zinc rhodium oxide (ZnRh$_{2}$O$_{4}$) (Fd$\bar{3}$m), Al$_{\mathrm{Zn}}$; r2SCAN with HSE06 band edges (remark: further charges may be stable); number of unpaired electrons per defect of charge +1 0.00; number of unpaired electrons per defect of charge 0 1
Sr3ScP3 (P21/c), Mg on Sc's site; r2SCAN+rVV10 with HSE06 band edges; number of unpaired electrons per defect of charge +3 0.00; number of unpaired electrons per defect of charge 0 1; number of unpaired electrons per defect of charge -1 0.00
GeS$_{3}$Sn (P2$_{1}$/c), N$_{\mathrm{S}}$, at (0.05, 0.68, 0.92) on a 4e lattice site; r2SCAN+rVV10 with HSE06 band edges (remark: further charges may be stable); number of unpaired electrons per defect of charge 0 1; number of unpaired electrons per defect of charge -1 0.00
Sc2TeO6 (P42/mnm), N on O's site, site 8j at 0.31 0.31 0.35; r2SCAN with HSE06 band edges; number of unpaired electrons per defect of charge +1 2; number of unpaired electrons per defect of charge 0 1; number of unpaired electrons per defect of charge -1 0.00
Cu$_{2}$Rb$_{2}$S$_{4}$Ti (P4$_{2}$/mcm), Co$_{\mathrm{Cu}}$; r2SCAN with HSE06 band edges (remark: further charges may be stable); number of unpaired electrons per defect of charge +1 3; number of unpaired electrons per defect of charge 0 2; number of unpaired electrons per defect of charge -1 1
corundum-type Mg$_{4}$Nb$_{2}$O$_{9}$, V$_{\mathrm{O}}$, Wyckoff position 6f (0.29, 0, 0.25); r2SCAN with HSE06 band edges (remark: further charges may be stable); number of unpaired electrons per defect of charge +2 0.00; number of unpaired electrons per defect of charge +1 1; number of unpaired electrons per defect of charge 0 0.00
CaSi(BO3)2 (R-3), Be on B's site; r2SCAN with HSE06 band edges (remark: further charges may be stable); number of unpaired electrons per defect of charge +2 1; number of unpaired electrons per defect of charge 0 1; number of unpaired electrons per defect of charge -1 0.00
copper(I) tetrabromoaluminate (CuAlBr$_{4}$) (P$\bar{4}$2c), O$_{\mathrm{Br}}$; r2SCAN+rVV10 with HSE06 band edges; number of unpaired electrons per defect of charge +1 0.00; number of unpaired electrons per defect of charge 0 1; number of unpaired electrons per defect of charge -1 0.00
lutetium gallium garnet (Lu$_{3}$Ga$_{5}$O$_{12}$) (Ia$\bar{3}$d), Mn$_{\mathrm{Ga}}$, on the 24d position, fractional coordinates 0.38, 0, 0.25; r2SCAN with HSE06 band edges; number of unpaired electrons per defect of charge +3 1; number of unpaired electrons per defect of charge +2 2; number of unpaired electrons per defect of charge +1 3; number of unpaired electrons per defect of charge 0 4; number of unpaired electrons per defect of charge -1 5
Cd$_{3}$MgTe$_{4}$ (Amm2), In$_{\mathrm{Cd}}$, Wyckoff position 2a (0, 0, 0.5); r2SCAN+rVV10 with HSE06 band edges (remark: further charges may be stable); number of unpaired electrons per defect of charge +1 0.00; number of unpaired electrons per defect of charge 0 1
pseudocubic P$_{4}$Si$_{3}$ (P$\bar{4}$3m), V$_{\mathrm{P}}$; r2SCAN with HSE06 band edges; number of unpaired electrons per defect of charge +1 0.00; number of unpaired electrons per defect of charge 0 1; number of unpaired electrons per defect of charge -1 0.00
barium zirconate (BaZrO$_{3}$) (R$\bar{3}$c), V$_{\mathrm{Zr}}$; r2SCAN with HSE06 band edges; number of unpaired electrons per defect of charge +3 1; number of unpaired electrons per defect of charge +2 0.00; number of unpaired electrons per defect of charge +1 1; number of unpaired electrons per defect of charge 0 0.00; number of unpaired electrons per defect of charge -4 0.00
Cu2SiTe3 (Cc), Mn on Cu's site, site 4a at 0.01 0.25 0.5; r2SCAN+rVV10 with HSE06 band edges; number of unpaired electrons per defect of charge +1 5; number of unpaired electrons per defect of charge 0 4
CuGePS (R3m), S on P's site; r2SCAN with HSE06 band edges; number of unpaired electrons per defect of charge +1 0.00; number of unpaired electrons per defect of charge 0 1
fergusonite lanthanum niobate (C2/c), V$_{\mathrm{La}}$; r2SCAN with HSE06 band edges; number of unpaired electrons per defect of charge +2 1; number of unpaired electrons per defect of charge +1 2; number of unpaired electrons per defect of charge -3 0.00
MgNb2O6 (Pbcn), Mg vacancy; r2SCAN with HSE06 band edges (remark: further charges may be stable); number of unpaired electrons per defect of charge +3 1; number of unpaired electrons per defect of charge +2 2; number of unpaired electrons per defect of charge +1 1; number of unpaired electrons per defect of charge -2 0.00
MgO$_{10}$P$_{2}$Ti$_{2}$ (P2$_{1}$/c), substitutional vanadium impurity at the magnesium site; r2SCAN with HSE06 band edges (remark: further charges may be stable); number of unpaired electrons per defect of charge +3 0.00; number of unpaired electrons per defect of charge +2 1; number of unpaired electrons per defect of charge +1 2; number of unpaired electrons per defect of charge 0 3
hafnium oxide (HfO$_{2}$) (Pca2$_{1}$), P$_{\mathrm{O}}$, Wyckoff position 4a (0.13, 0.43, 0.36); r2SCAN with HSE06 band edges (remark: further charges may be stable); number of unpaired electrons per defect of charge +3 0.00; number of unpaired electrons per defect of charge +1 0.00; number of unpaired electrons per defect of charge 0 1; number of unpaired electrons per defect of charge -1 0.00
AuOF (R-3), O on F's site; r2SCAN with HSE06 band edges; number of unpaired electrons per defect of charge 0 1
As$_{4}$Ca$_{3}$Cu$_{2}$Zn$_{2}$ (P$\bar{3}$m1), V$_{\mathrm{As}}$, Wyckoff 2d, x = 1/3, y = 2/3, z = 0.39; r2SCAN with HSE06 band edges (remark: further charges may be stable); number of unpaired electrons per defect of charge +1 0.00; number of unpaired electrons per defect of charge 0 1; number of unpaired electrons per defect of charge -1 0.00
Sr2AlGeP (P21/m), N on Ge's site; r2SCAN+rVV10 with HSE06 band edges; number of unpaired electrons per defect of charge +1 0.00; number of unpaired electrons per defect of charge 0 1; number of unpaired electrons per defect of charge -1 0.00
wurtzite magnesium selenide, Sc$_{\mathrm{Mg}}$; r2SCAN+rVV10 with HSE06 band edges (remark: further charges may be stable); number of unpaired electrons per defect of charge +1 0.00; number of unpaired electrons per defect of charge 0 1
CdK$_{2}$O$_{2}$ (Pbcn), K$_{\mathrm{Cd}}$; r2SCAN with HSE06 band edges (remark: further charges may be stable); number of unpaired electrons per defect of charge 0 1; number of unpaired electrons per defect of charge -1 0.00
C$_{21}$H$_{14}$BrClN$_{2}$ (P$\bar{1}$), V$_{\mathrm{Cl}}$; r2SCAN+rVV10 with HSE06 band edges (remark: further charges may be stable); number of unpaired electrons per defect of charge 0 1; number of unpaired electrons per defect of charge -1 0.00